Computed values

ordered Sn$_{0.5}$Ge$_{0.5}$Te, nanosheet, parallel-stacked bilayer, Sn on top of Te / vdW-DF2 (remark: doubtful) / electron affinity χ: 4.72 eV
trigonal Mn$_{2}$RhO$_{6}$ (No. 162) / r2SCAN+U+rVV10 / energy separation between the spin-up and spin-down valence band maxima: 0.31 eV / opposite-spin CBM relative to the overall CBM: 2.08 eV
tetragonal Pb$_{3}$SnSeTe$_{3}$ (No. 123), +3% isotropic strain within the (001) plane / SCAN (remark: doubtful: the gap is so narrow that the bands may be crossed or inverted) / computed band gap: 0.11 eV
Ga(001) on a ZrMo$_{2}$O$_{8}$(20-1) substrate / r2SCAN+rVV10 (remark: this method failed a lab check: work of separation) / work of interfacial separation: 0.644 J/m2
tetragonal ordered BeTe$_{0.5}$Se$_{0.5}$ (No. 122), small electron polaron / r2SCAN (remark: no self-trapped carrier was found) / stabilisation energy of the self-trapped state: 0.00 eV
rhombohedral In$_{3}$Ga$_{2}$Al$_{2}$As$_{7}$ (No. 160) / MS-PBEl / hole effective mass (harmonic mean over directions): 0.091 m0
tetragonal Ga$_{4}$P$_{3}$Bi (No. 121) / LDA / ΔE$_{f}$: -0.23 eV per atom
monoclinic Ti$_{2}$Nb$_{6}$Sn (No. 12) / r2SCAN / shear modulus: 47.2 GPa / modulus of elasticity: 128 GPa / transverse contraction ratio: 0.36 / density ρ: 7.83 g/cm^3 / K: 152 GPa / universal anisotropy index A^U: 0.26